Calculations on InGaSb2 (space group F-43m) with SevenNet-0 (machine-learned potential) yield a cell volume of 2130 Å³, a number of atoms in the cell of 64 and a volume per atom of 33.28 Å³. With DFT-r2SCAN, we obtain for Ru₅Rh (space group #187) a unit cell volume (6 atoms) of 81.16 Å³. With DFT-r2SCAN, we obtain for Al₄B₂P₅Sb (space group #156) a unit cell volume (12 atoms) of 223.9 Å³ and a volume per atom of 18.65 Å³. With DFT-HSE06, we obtain for AlIn₂N₂P (space group #44) a unit cell volume (12 atoms) of 198.3 Å³. With DFT-r2SCAN, we obtain for Au₂SbTe (space group #8) a volume of the conventional unit cell (Z = 2) of 191.5 Å³. With HSEsol, we obtain for BaSm₂Ti₄O₁₂ (space group #6) a unit cell volume (171 atoms) of 2018 Å³. With r2SCAN+U, we obtain for KGdNiO3 (space group Cmcm) a unit cell volume of 397.2 Å³, a number of formula units Z of 4 and a volume per atom of 16.55 Å³. With r2SCAN+rVV10, we obtain for NaSnS (space group #164) a cell volume V of 173.5 Å³ and a number of formula units Z of 2. Calculations on TlCdCrI₆ (space group #149) with SevenNet-0 (machine-learned potential) yield a unit cell volume of 372.5 Å³ and a number of atoms in the cell of 9. With DFT-r2SCAN, we obtain for CsScS₂ (space group #152) a unit cell volume of 419.9 Å³, a number of formula units Z of 3 and a volume per atom of 34.99 Å³. Calculations on U₅O₁₃ (space group #55) with r2SCAN+U yield a conventional cell volume of 556.9 Å³ and a number of atoms in the cell of 36. With mBEEF, we obtain for TiMo₂Al₂ (space group #127) a unit-cell volume (Z = 2) of 152.5 Å³. Calculations on RuPdAs (space group #129) with DFT-r2SCAN yield a volume of the unit cell (Z = 2) of 94.38 Å³. Calculations on SnSiGeC (space group #160) with PET-OMAD-S (machine-learned potential) yield a unit cell volume (hexagonal axes, 12 atoms) of 219.8 Å³ and a volume per atom of 18.32 Å³. Calculations on Lu₂NiGa (space group #123) with MACE-MPA-0 (machine-learned potential) yield a unit-cell volume (Z = 1) of 79.32 Å³. Calculations on La₂O (space group #227) with DFT-r2SCAN yield a volume of the unit cell (Z = 16) of 1238 Å³ and a volume per atom of 25.79 Å³. With PET-OMat-S (machine-learned potential), we obtain for Cu₂InCoSe₄ (space group #121) a volume of the conventional unit cell (16 atoms) of 368.5 Å³. With PET-OMAD-S (machine-learned potential), we obtain for HgIn₂Te₄ (space group #111) a cell volume of 242.2 Å³ and a number of atoms in the cell of 7. With DFT-HSE06, we obtain for PbCd₂ZnSe₄ (space group #8) a cell volume V of 947.3 Å³ and a number of formula units Z of 4. With DFT (LDA), we obtain for Ge₂Y₂Te₅ (space group #164) a unit cell volume of 263.7 Å³, a number of atoms in the cell of 9 and a volume per atom of 29.30 Å³. Calculations on FeCo₂Ni (space group #10) with PET-OMat-S (machine-learned potential) yield a unit cell volume of 44.09 Å³, a number of atoms in the cell of 4 and a volume per atom of 11.02 Å³. Calculations on AlGaO₃ (space group #15) with DFT-r2SCAN yield a cell volume (Z = 8) of 392.7 Å³ and a volume per atom of 9.816 Å³. Calculations on Pb₃SnTi₂O₉ (space group #65) with LAK yield a unit cell volume of 389.0 Å³ and a number of atoms in the cell of 30. With DFT-r2SCAN, we obtain for Sr₂YbPaO₆ (space group #166) a conventional cell volume (hexagonal axes, 30 atoms) of 488.7 Å³.